Task: estimate the DFT (r2SCAN) result for EuO [Fm-3m].
Answer: energy of formation -3.04 eV/atom
In experiments on it, the formation enthalpy is -592 kJ/mol (298 K).

Task: estimate the DFT (r2SCAN) result for monoclinic Sr3AuIn [C2/m, No. 12].
Answer: calculated band gap with spin-orbit coupling 0.00 eV

Task: estimate the DFT (r2SCAN) result for tetragonal BaMg12 [I4/mmm, No. 139].
Answer: calculated band gap 0.00 eV

Q: What does DFT (r2SCAN) give for L12 Mn3Pt (under uniaxial strain of +1.2% in the [110] direction) (remark: doubtful: the cells may differ in a second way, such as a distortion that only some of them made, so their differences needn't come from the stated change; without LO-TO splitting)?
A: The top optical phonon is 278 cm-1.

Task: estimate the hybrid DFT (HSE06) result for Ca2TaMoO6 [C2/m].
Answer: calculated band gap 2.40 eV

Task: estimate the r2SCAN+rVV10 result for rhombohedral Y2InS [R-3m, No. 166].
Answer: colour CIELAB (L*) 80, colour CIELAB (a*) -4, colour CIELAB (b*) 14 and colour CIELAB (C*) 15

Q: What does r2SCAN shifted to the HSE06 gap give for rhombohedral Bi2CdZrO6 [R3, No. 146]?
A: The refractive index at long wavelengths is 2.27, the electronic permittivity is 5.15, the refractive index at 589 nm is 2.35, the birefringence at long wavelengths is 0.071, the birefringence at 589 nm is 0.087 and the Abbe number is 21.

Task: estimate the DFT (r2SCAN) result for the Mg–N complex (Mg_Zn–N_O) in monoclinic InGaZnO4 (IGZO) [P2/m, No. 10] (chemically ordered alloy) (remark: Mg_Zn–N_O(+5) has rearranged away from the named sites; Mg_Zn–N_O(+5) may not be converged; Mg_Zn–N_O(+4) has rearranged away from the named sites; Mg_Zn–N_O(+4) may not be converged).
Answer: transition level above valence band (+5/+4) -0.83 eV

Task: estimate the hybrid DFT (HSE06) result for C12H8Cl2N2O2Os [Pc].
Answer: calculated band gap 3.02 eV

Q: What does r2SCAN+rVV10 give for non-crystalline Ti0.63Si0.24La0.13Ox (remark: a learned potential made the glass)?
A: The harmonic heat capacity (100 K) is 0.227 J/(g K), the harmonic heat capacity (150 K) is 0.355 J/(g K), the harmonic heat capacity (200 K) is 0.458 J/(g K), the harmonic heat capacity (250 K) is 0.537 J/(g K), the harmonic heat capacity (300 K) is 0.598 J/(g K) and the harmonic heat capacity (400 K) is 0.682 J/(g K).

Task: estimate the r2SCAN+rVV10 with HSE06 band edges result for ML MoTe2 contacted by AuIn2(111) (remark: this method failed a lab check: a barrier's change between two contacts, against spectra).
Answer: electron barrier 0.539 eV and hole barrier 0.837 eV

Task: estimate the r2SCAN with HSE06 band edges result for Dy on the Cd site (Dy_Cd) in tetragonal Mg6CdZnO8 [P4/mmm, No. 123] (defect formation energy minimized over growth conditions) (remark: further charges may be stable).
Answer: formation energy with Fermi level at valence band top (charge +1) -0.72 eV and formation energy with Fermi level at valence band top (charge 0) 2.23 eV

Task: estimate the LDA (VWN) result for tetragonal Ti3Mn2Fe [P4/mmm, No. 123] ((001)-plane biaxial strain: +3%, cell clamped out of plane).
Answer: density of states within about 0.2 eV of the Fermi level 0.959 states/eV per atom, spin polarisation near the Fermi level -23.39 % and largest spin moment on one atom 0.640 μB

Q: What does DFT (r2SCAN) give for L11 PtAg [R-3m]?
A: The energy of formation is -0.08 eV/atom.

Task: estimate the DFT (r2SCAN) result for monoclinic KSmP4O12 [C2/c, No. 15].
Answer: mean phonon frequency (K) 99 cm-1, mean phonon frequency (Sm) 140 cm-1, mean phonon frequency (P) 641 cm-1 and mean phonon frequency (O) 526 cm-1

Task: estimate the DFT (r2SCAN) result for trigonal Mn13Ge2 [P-3m1, No. 164].
Answer: largest atomic moment 3.77 μB, magnetisation 0.00 T and size of the spin polarisation at Fermi level 0.00 %